InNiKF6 (space group P-31c); r2SCAN+U; other spins edge below the valence band top: 0.15 eV; other spins edge above the conduction band bottom: 0.06 eV
PaV3O6 (space group R3); r2SCAN+U; other spins edge below the valence band top: 0.05 eV; other spins edge above the conduction band bottom: 0.61 eV
PuNpAc2N6 (space group P21/c); DFT (r2SCAN); other spins edge below the valence band top: 0.25 eV; other spins edge above the conduction band bottom: 0.42 eV
Ti2VP3O12 (space group R-3c); r2SCAN+U; other spins edge below the valence band top: 0.57 eV; other spins edge above the conduction band bottom: 1.24 eV